Calculated properties

Crystal & Space group & System & Method & Remark & Result & experiment \\
\hline
BaSr2IrO5 & Immm, no. 71 & - & r²SCAN & - & electron mass parallel to the a-axis 0.52 m_e; electron effective mass me* along the b direction 33 m_e & - \\
P42/mnm TiO2(110) covered by I4/mmm Sm2O2Te(101) & - & - & r²SCAN+rVV10 & - & ideal work of separation (W_sep) 0.99 J m-2; shortest distance across the interface 2.36 angstrom; interface dipole -2.10 eV & - \\
Hf2FeRh & P4/mmm & - & r²SCAN & - & optical absorption per unit volume of a small spherical particle in water between 400 and 700 nm 14 μm²/μm³; optical absorption per unit volume of a small spherical particle in water between 700 and 1350 nm 7.0 μm²/μm³ & - \\
AmSiBO5 & P31, no. 144 & - & r²SCAN & One compound that might be among its lowest competing phases, Am3Si2O7(BO3) (structure by analogy, space group Pbca, with 128 atoms in its primitive cell), went uncalculated, so the energy above the hull may be too low & E_above_hull 0.0 meV/atom & - \\
Pt4ZnSi3 & Pm, no. 6 & - & r²SCAN & - & Vzz at the Zn nucleus -2.64 ×10²¹ V/m²; asymmetry parameter η of the Zn EFG tensor 0.12; Zn NQCC (absolute value) 7.77 MHz; position of the highest-frequency peak in the zinc NQR spectrum 2.32 MHz & - \\
Hf4N & Pm-3m, no. 221 & (110) surface, terminated by 2 Hf over Hf2N & r²SCAN & - & E_vac − EF 3.38 eV & - \\
CoPd3 & P4/nmm, no. 129 & - & BEEF-vdW & - & magnetization M 0.62 μ_B/atom & CoPd3 (phase not stated): saturation moment per atom 0.84 μB \\
Rb4HgBi2 & R-3m, no. 166 & - & r²SCAN+rVV10 & - & valence-band separation Ev1 − Ev2 0.00 eV & - \\
ferroelectric orthorhombic hafnium oxide & - & O self-interstitial adjacent to interstitial H (O_i–H_i) & PBE0 & - & Eb (positive if bound) for (H_i–O_i) (q = +1) formed from H_i (q = +1) + O_i (q = 0) 0.07 eV; Eb (positive if bound) for (H_i–O_i) (q = -1) formed from H_i (q = +1) + O_i (q = -2) 0.85 eV; Eb (positive if bound) for (H_i–O_i) (q = -3) formed from H_i (q = -1) + O_i (q = -2) 0.40 eV & - \\
Mg4Rh3Ir & R-3m, no. 166 & - & BEEF-vdW & - & D(E) averaged from about 0.2 eV below to about 0.2 eV above EF 0.704 states/eV per atom & - \\
Rb6AuH2Cl3 & C2/m & - & r²SCAN+rVV10 & - & Vzz at the H nucleus -0.008 ×10²¹ V/m²; asymmetry parameter η of the H EFG tensor 0.96; H NQCC (absolute value) 0.0005 MHz; position of the highest-frequency peak in the hydrogen NQR spectrum 0.0005 MHz & - \\
PSI & C2/m & - & HSE06+D3(BJ) & - & lowest zone-center optical phonon frequency (negative if imaginary) -185.9 cm⁻¹ & - \\